Within BLYP, KLi2Sb in R3m is found to have a B_0 of 16 GPa.

K2Pa2O5F2 in I4/mmm was studied in DFT-r2SCAN, where its oxygen 2p occupation number per atom equals 4.6, its VBM-referenced center of mass of the occupied O 2p partial DOS equals -2.05 eV, its fluorine 2p occupation number per atom equals 5.6 and its VBM-referenced center of mass of the occupied F 2p partial DOS equals -3.72 eV.

Within rSCAN, Ba2ZnN2 in I4/mmm is found to have a calculated minimum direct band gap of 0.762 eV.

Within DFT-PBEsol, IrNiSb in P4/nmm is found to have a min. optical phonon freq. at Γ (imag. as negative) of 53.47 1/cm.

Ca3Ag2Sn in P-3m1 was studied in DFT-r2SCAN, where its volume-normalized absorption cross section of a small nanosphere in water (400–700 nm) equals 27 μm²/μm³ and its volume-normalized absorption cross section of a small nanosphere in water (700–1350 nm) equals 5.7 μm²/μm³.

Electrons in RbLi2(NH2)3 in Cmcm was studied in r2SCAN+SOC, where its (PF/τ)_max (300 K) equals 2.9 ×10¹⁰ W/(m K² s), its (PF/τ)_max (600 K) equals 8.0 ×10¹⁰ W/(m K² s) and its (PF/τ)_max (900 K) equals 14 ×10¹⁰ W/(m K² s).

Within DD-RSH-CAM with spin-orbit coupling, MgGa2Te4 in I-4 is found to have a calculated electronic band gap of 2.26 eV.

Pb2IrO6 in Pnnm was studied in DFT-r2SCAN (remark: the magnetic order is undecided), where its site magnetic moment (max.) equals 0.51 μ_B, its saturation magnetic polarisation J_s equals 0.00 T, its abs(P(E_F)) equals 0.00 % and its ferromagnetic stabilization energy relative to the lowest competing magnetic order equals -1 meV per magnetic atom.